Formula	Space group	Case	Method	Remark	Result	experiment
Mg2 S8 Ti3 V1	Cm, no. 8	-	r2SCAN	-	bulk over shear modulus 2.80; longitudinal sound speed 6.31 km/s; transverse sound speed 3.11 km/s; mean sound speed 3.49 km/s; Debye temperature 385 K; minimum lattice thermal conductivity 0.96 W/(m K)	-
Cu6SnWS8	F-43m	neutral Cu vacancy, Cu-rich	r2SCAN	-	unrelaxed formation energy 1.04 eV	-
Ge1 Mn1 O6 Ti2	R3, no. 146	at 300 K	r2SCAN+U	-	frequency below which heat is carried in 100 nm grains (50%) 73 cm-1; frequency below which heat is carried in 100 nm grains (90%) 292 cm-1	-
Li2Ca3Cl8	Cmce	-	r2SCAN+rVV10	-	electrons per atom (filled shells, Cl 3p) 5.8; band centre from the valence band top (filled shells, Cl 3p) -1.29 eV	-
Au1 Ni2 Se3	P3̄m1, no. 164	-	r2SCAN	-	interband ε2 (3 eV) 11; interband ε2 (5 eV) 5.6	-
wolframite-type MgWO₄	P2/c, no. 13	at 600 K	r2SCAN	-	lattice thermal conductivity 3.8 W/(m K); isotopically pure lattice thermal conductivity 3.8 W/(m K); lattice thermal conductivity in 100 nm grains 3.2 W/(m K); lattice thermal diffusivity 1.1 mm²/s; isochoric heat capacity 3.44 MJ/(m³ K); heat capacity weighted anharmonic linewidth percent of frequency 3.7	-
cubic perovskite PbHfO₃	-	(310) face	r2SCAN	perhaps lowered by a distortion	surface energy 1.02 J/m²	-
Ag2 Bi1 Cs4 Sb1	Amm2, no. 38	-	r2SCAN+rVV10	-	field gradient Vzz (Sb) -10.9 ×10²¹ V/m²; field gradient's asymmetry (Sb) 0.89; quadrupole coupling size (Sb) 143 MHz; highest NQR line (Sb) 38.6 MHz	-
Cr1 Ga4	Im3̄m, no. 229	-	r2SCAN	-	energy of formation -0.10 eV per atom	-
As1 In1 Na1	C2/m, no. 12	-	r2SCAN + SOC	-	valence spin splitting 0.00 meV; valence spin splitting coefficient α 0.00 eV Å; conduction spin splitting 0.00 meV; conduction spin splitting coefficient α 0.00 eV Å	-
NaCd2Zn2P3	R-3m	-	r2SCAN	-	distance to the next valence band 0.00 eV	-
Cd2RuF8	C2/m	-	r2SCAN	-	mean Bader basin volume (Cd) 14.8 Å³; mean Bader basin volume (Ru) 10.4 Å³; mean Bader basin volume (F) 14.3 Å³	-
cubic zinc sulfide (110)/SiGe (110), coincidence cell 2	-	-	r2SCAN+rVV10 with dielectric-dependent hybrid r2SCAN band edges	this method missed its lab check	valence offset (film less substrate) -2.37 eV; conduction offset (film less substrate) 0.57 eV	-
F1 Gd1 S1	P4/nmm, no. 129	at 600 K	r2SCAN	-	frequency below which heat is carried in 100 nm grains (50%) 77 cm-1; frequency below which heat is carried in 100 nm grains (90%) 233 cm-1	-
Pd3 S2	R32, no. 155	-	r2SCAN	-	volume 17.2 Å³ per atom	-
vanadium phosphide (101̄0)/lanthanum monoselenide (100) junction	-	-	r2SCAN+rVV10	-	work of separation 1.62 J/m²; shortest distance across 2.99 Å; contact potential 2.69 eV	-
Ge1 S1 Se1	P2₁/c, no. 14	-	r2SCAN+rVV10	-	field gradient Vzz (S) -17.5 ×10²¹ V/m²; field gradient's asymmetry (S) 0.56; quadrupole coupling size (S) 29.4 MHz; highest NQR line (S) 15.4 MHz	-
Si	-	-	revTPSS	-	lattice constant a 5.440 Å	a = 5.431 Å (cubic (FCC lattice))
Mn2 Nb1 Ta1	P4/mmm, no. 123	-	r2SCAN	-	field gradient Vzz (Ta) 0.45 ×10²¹ V/m²; field gradient's asymmetry (Ta) 0.00; quadrupole coupling size (Ta) 34.3 MHz; highest NQR line (Ta) 7.36 MHz; field gradient Vzz (Nb) -0.18 ×10²¹ V/m²; field gradient's asymmetry (Nb) 0.00	-
Ba1 Ni1 Te3 Y1	C2/m, no. 12	-	r2SCAN+rVV10	-	net moment 0.00 μB per atom	-
hexagonal β-CuSCN	-	sulfur interstitial	HSE06	-	transition level above valence band (0/-1) 1.90 eV; transition level below conduction band (0/-1) 1.30 eV; transition level above valence band (-1/-2) 2.54 eV; transition level below conduction band (-1/-2) 0.66 eV	-
La1 N2 V1	P3₁21, no. 152	-	PBEsol	-	lowest optical phonon at the zone centre (negative if imaginary) 106.0 cm⁻¹	-
As1 Cl4 F1 Fr2 O1	I4mm, no. 107	-0.8% uniaxial strain along [001]	PET-MAD-S 1.6 (machine-learned potential)	without LO-TO splitting	top optical phonon 823 cm⁻¹	-
CsDyMnCl6	P312	-	r2SCAN+U+rVV10	-	mean electron mass 5.90 electron masses	-